r²SCAN+rVV10 run on strontium carbide-II finished: total magnetic moment per formula unit = 0.00 μB
DFT-LDA run on hexagonal Cl3RbV (P63/mmc) (remark: other calculations of this phase find no net moment) finished: magnetic moment per formula unit = 2.62 μB
PBE+U run on AuVF6 (P42/mcm) finished: total magnetic moment = 0.00 μB per formula unit
r2SCAN meta-GGA run on InRhS3 (I41/amd) finished: net magnetic moment = 0.00 μB per formula unit